Calculated properties

* tetragonal WSi₂: PBE cell volume 81.76 Å³, number of atoms in the cell 6